Simulation summary

CaMoO4 (#12), holes
functional: r2SCAN+SOC
remark: The holes are so heavy that they may hop rather than move in bands, which the calculation assumes
Seebeck coefficient at 900 K (doping 1e+18 per cm³): 879 μV/K
Seebeck coefficient at 900 K (doping 1e+19 per cm³): 681 μV/K
Seebeck coefficient at 900 K (doping 1e+20 per cm³): 483 μV/K
Seebeck coefficient at 900 K (doping 1e+21 per cm³): 285 μV/K

Mg3CdTe4 (#215), electrons as charge carriers
functional: r2SCAN+SOC
highest power factor over relaxation time (with a coefficient of at least 100 microvolt per K, 300 K): 1.8 ×10¹⁰ W/(m K² s)
highest power factor over relaxation time (with a coefficient of at least 100 microvolt per K, 600 K): 7.5 ×10¹⁰ W/(m K² s)
highest power factor over relaxation time (with a coefficient of at least 100 microvolt per K, 900 K): 16 ×10¹⁰ W/(m K² s)